| Crystal | Space group | Theory | Result |
|---|---|---|---|
| C3H6N6O5 | P21/c | r²SCAN+rVV10 | unit cell volume 744.0 Å³; number of atoms in the cell 80; volume per atom 9.300 Å³ |
| Ti5W7O20(PO4)8 | P-1 | r²SCAN+U | unit cell volume (72 atoms) 979.2 Å³ |
| Zn3TeS2 | I212121 | r2SCAN | unit cell volume 486.1 Å³; number of formula units Z 4; volume per atom 20.25 Å³ |
| KNa2MgH5 | Immm | r²SCAN+D4 | unit cell volume (Z = 2) 247.3 Å³; volume per atom 13.74 Å³ |
| Sc2In2YAlN6 | Cm | PBE | unit cell volume (Z = 4) 713.1 Å³; volume per atom 14.86 Å³ |
| BaCuAs | P63/mmc | r²SCANh | unit cell volume (Z = 2) 150.7 Å³; volume per atom 25.12 Å³ |
| WAs2 | I4/mmm | PBE+D3(BJ) | unit cell volume 104.5 Å³; number of formula units Z 2 |
| LaAlGe2 | Cmcm | PET-OMAD-S (machine-learned potential) | unit cell volume 349.5 Å³; number of atoms in the cell 16 |
| Ti3Si3N8 | P-6 | PBE | unit cell volume (14 atoms) 172.6 Å³ |
| AgLa3Y2 | P4/mmm | PBEsol | unit cell volume (Z = 1) 185.4 Å³ |
| Cd5STe4 | I-4m2 | r2SCAN | unit cell volume 661.1 Å³; number of formula units Z 2 |
| Zr2PtSi2 | Immm | r2SCAN | unit cell volume 169.2 Å³; number of atoms in the cell 10; volume per atom 16.92 Å³ |
| Li5Te2Cl | P3m1 | HSEsol | unit cell volume 177.4 Å³; number of atoms in the cell 8; volume per atom 22.17 Å³ |
| CoNiSi2 | P21 | PET-OMat-S (machine-learned potential) | unit cell volume 88.69 Å³; number of formula units Z 2 |
| ZnSe (zinc selenide) | - | SevenNet-l3i5+D3(BJ) (machine-learned potential) | unit cell volume 181.9 Å³; number of formula units Z 4 |
| VNi7Ge2 | I4/mmm | MACE-MPA-0 (machine-learned potential) | unit cell volume (Z = 2) 254.0 Å³ |
| NiV2Te4 | C2/m | PBEsol | unit cell volume 282.8 Å³; number of atoms in the cell 14 |
| BaSrPtBr | P21/m | PBEsol | unit cell volume 249.0 Å³; number of formula units Z 2 |
| Pb3Sn3S2Se4 | P-3m1 | OFR2 | unit cell volume (12 atoms) 318.2 Å³ |
| Pb3O4 (lead(II,IV) oxide) | Pbam | HSE06 | unit cell volume (14 atoms) 244.6 Å³ |
| B2 CuPd | Pm-3m | PBEsol | unit cell volume 26.01 Å³; number of formula units Z 1 |
| Na3Fe6O10 | P1 | r²SCAN+U | unit cell volume (Z = 1) 205.0 Å³ |
| Co5Ge2Si3 | P4/mmm | PET-OMat-S (machine-learned potential) | unit cell volume 115.3 Å³; number of formula units Z 1 |
| BaZnSn | P63/mmc | r2SCAN | unit cell volume (Z = 2) 190.1 Å³; volume per atom 31.69 Å³ |